First-principles data

Sc6C2AsSe3 [#12]
functional: r²SCAN
imaginary part of the interband dielectric function at 0.5 eV: 2.6
imaginary part of the interband dielectric function at 0.75 eV: 0.80
imaginary part of the interband dielectric function at 1 eV: 0.95
imaginary part of the interband dielectric function at 1.25 eV: 1.2
imaginary part of the interband dielectric function at 1.5 eV: 1.3
imaginary part of the interband dielectric function at 2 eV: 8.7